First-principles data

Sn8Ge4Pb3Si [P3m1, trigonal] by PET-OMAD-S (machine-learned potential) → cell volume V (Z = 1) 507.1 Å³
Hf2CoGe2 [C2/m, monoclinic] by DFT-r2SCAN → unit cell volume 326.0 Å³, number of formula units Z 4
BaCaF2Br2 [P4mm] by DFT-PBEsol → conventional cell volume 129.7 Å³, number of formula units Z 1
Sr3LaSc8O16 [Pm, monoclinic] by DFT-r2SCAN → conventional cell volume (Z = 1) 350.3 Å³